The (11-20) facet of hexagonal potassium hexafluorosilicate (outermost layer 2 F, subsurface K<sub>2</sub>SiF<sub>2</sub>) was studied in r²SCAN, where its energy of occupied surface states above the valence band maximum equals 0.48 eV, its lowest empty surface level below the bottom of the conduction band equals 0.51 eV and its mean in-plane tensile surface stress equals 0.0 N/m.
Within r²SCAN, the (101) facet of Y<sub>2</sub>ScN<sub>3</sub> [Immm] (outermost layer YN, subsurface ScN) is found to have an energy of occupied surface states above the valence band maximum of 0.22 eV and a mean in-plane tensile surface stress of 1.0 N/m.